Simulation summary

Q: What does r2SCAN+U give for FeZrF$_6$ (#71)?
A: The largest sphere-integrated spin magnetic moment is 3.51 Bohr magnetons.

Q: What does r2SCAN give for LaFe$_2$Ga$_2$B (#123)?
A: The largest sphere-integrated spin magnetic moment is 2.11 Bohr magnetons and the min E(other magnetic orders) − min E(altermagnetic orders) is -77 meV per magnetic atom.

Task: estimate the r2SCAN+U+rVV10 result for ZnFe2(SO4)4·14H2O (P-1).
Answer: largest sphere-integrated spin magnetic moment 4.05 Bohr magnetons

Q: What does r2SCAN give for LuCo$_4$B$_4$ (#137)?
A: The largest sphere-integrated spin magnetic moment is 0.61 Bohr magnetons and the min E(other magnetic orders) − min E(altermagnetic orders) is -28 meV per magnetic atom.

Q: What does r2SCAN give for YFeC$_2$ (#38)?
A: The largest sphere-integrated spin magnetic moment is 1.80 Bohr magnetons.

Q: What does r2SCAN give for Mo2Fe5SiB2 (P4/mbm)?
A: The largest sphere-integrated spin magnetic moment is 1.16 Bohr magnetons and the min E(other magnetic orders) − min E(altermagnetic orders) is -35 meV per magnetic atom.

Q: What does r2SCAN+U give for RbBaUO$_4$ (#107)?
A: The largest sphere-integrated spin magnetic moment is 0.87 Bohr magnetons.

Task: estimate the r2SCAN+U result for Mg14NiCoO16 (P4/mmm).
Answer: largest sphere-integrated spin magnetic moment 2.59 Bohr magnetons